Computed values

DFT-r2SCAN gives Zn2HgSSe2 (I-4m2) a theoretical band-gap energy of 0.90 eV.

DFT-PBE predicts that Ti3Ce2Ge4 (P21/c) has a cell volume per atom of 19.4 Å3/atom.

DFT-r2SCAN predicts that Rb4OBr2 (I4/mmm) (temperature: 300, carriers: electrons, doping: 19) has a second-best-axis μn at 300 K computed with AMSET of 10 cm² V⁻¹ s⁻¹, a ratio of POP to total scattering rate for electrons in the pristine crystal at T = 300 K of 100 %, a 1/τ_POP (electrons, pure crystal, 300 K) of 436.6 per ps, an AMSET carrier mobility at an n-type doping level of 10¹⁹ cm⁻³ and T = 300 K of 38 cm² V⁻¹ s⁻¹, an electron conductivity σn at 300 K (10¹⁹ electrons/cm³, AMSET) of 61 S/cm and a maximum figure of merit zT under electron doping at 300 K using an assumed lattice thermal conductivity of 0.07.

DFT-r2SCAN gives PdLa2H3O2 (C2/m) a ΔEf of -1.86 eV/atom.

PET-OMat-S (machine-learned potential) gives Nb2ZrHfN4 (Cmmm) a shear modulus (VRH average) of 110.0 GPa, a modulus of elasticity (Hill average) of 289.7 GPa, an isotropic Poisson ratio (VRH) of 0.317, a longitudinal wave velocity of the polycrystalline aggregate of 6.654 km s⁻¹, a polycrystalline transverse sound velocity of 3.446 km s⁻¹ and an elastic-constant Debye temperature TD of 509.3 K.

DFT-HSE06 predicts that VCsBr3 (P63/mmc) has a redshift of the HSE06 gap Eg upon FM alignment of the moments of 1.08 eV and a HSE06 energy gap of the FM spin configuration of 3.01 eV.

DFT-PBEsol predicts that AlTi2C MAX phase (P63/mmc) (-1% biaxial strain parallel to (0001)) has a cell parameter a of 3.007 Å, a c of 13.69 Å, a density ρ of 4.172 g/cc, an average nearest-neighbor distance ⟨dNN⟩ of 2.276 Å, a smallest first-neighbour distance of titanium of 2.080 Å and a distance from Ti to its farthest first-shell neighbor of 2.080 Å. Experiment gives unstrained AlTi2C (211 MAX phase, P63/mmc) a density of 4.1 g/cm³. Experiment gives unstrained AlTi2C (P63/mmc) a = 3.058, c = 13.649 Å (polycrystal).

PET-OMat-S (machine-learned potential) predicts that AlInCo4 (P-6m2) has a c44 of 11.45 GPa.

DFT-r2SCAN gives RuY3Te2 (P-3m1) a ΔEf of -1.06 eV/atom.

DFT-PBEsol predicts that CdMgSe2 (P3m1) has a density ρ of 4.497 g/cc, an average nearest-neighbor distance ⟨dNN⟩ of 2.592 Å, a cell parameter a of 4.265 Å, a c of 6.905 Å and an avg. NN distance at the Se site (4 neighbors) of 2.605 Å.

DFT-r2SCAN predicts that BaLaAgTe3 (Cmcm) has a density ρ of 6.06 g/cc, an energy above the convex hull of competing phases of -42 meV atom⁻¹ and an E_coh of 4.18 eV/atom.

DFT-r2SCAN gives alpha-GeTe (R3m) (+2% biaxial strain in the (0001) plane, other dimensions held) an average nearest-neighbor distance ⟨dNN⟩ of 2.843 Å, a smallest first-neighbour distance of germanium of 2.843 Å and a distance from Ge to its farthest first-shell neighbor of 3.348 Å.

DFT-PBEsol gives molybdenum triboride (P-6m2) a density ρ of 6.20 g/cc and a N(EF) of 0.29 per eV per atom.

DFT-r2SCAN gives PtY2As2 (P63/mmc) a net magnetic moment μ of 0.00 μB per atom.

r2SCAN+rVV10 predicts that Tc2K4NCl9 (P4/mmm) has a density ρ of 2.73 g/cc, an energy above the convex hull of competing phases of 4 meV atom⁻¹ and an E_coh of 3.75 eV/atom.

r2SCAN+rVV10 predicts that potassium hexachlorotechnetate (P-3m1) has a density ρ of 2.83 g/cc, an energy above the convex hull of competing phases of 28 meV atom⁻¹ and an E_coh of 3.50 eV/atom.

DD-r2SCANH with spin-orbit coupling gives chalcopyrite silver aluminium sulfide (I-42d) an Eg^dir − Eg (DD-r2SCANH) of 0.00 eV.

r2SCAN+rVV10 gives vanadium(III) oxyfluoride (P21/c) a density ρ of 4.41 g/cc, an energy above the convex hull of competing phases of 18 meV atom⁻¹, an E_coh of 5.88 eV/atom and a N(EF) of 0.33 per eV per atom. Experiment gives VOF (rutile, P42/mnm) a density of 4.46 g/cm³ (directly observed density).

DFT-r2SCAN predicts that Ni2FeCr (I4/mmm) has a cell volume per atom of 11.4 Å3/atom.

DFT-PBEsol predicts that GdInO3 (C2/m) has a largest local spin magnetic moment μ_spin of 6.879 Bohr magnetons.

DFT-r2SCAN predicts that a neutral V_{P} center in Al4PAs3 (Pmm2) (calculated in a cell of 32 atoms) has a total magnetic moment per cell of 1 Bohr magnetons and a largest local spin magnetic moment μ_spin of 0.095 Bohr magnetons.

PBEsol0 gives half-Heusler titanium nickel tin a theoretical band-gap energy of 1.31 eV.

DFT-PBE gives PdCs2Br5 (I4/mmm) (compare: elements) an equilibrium volume V0 (GGA-PBE) of 40.33 Å3/atom and a formation energy (DFT-PBE) of -1.122 eV/atom.

GW (G0W0 from PBE) gives Mg2BaSb2 (P-3m1) a theoretical band-gap energy of 1.44 eV.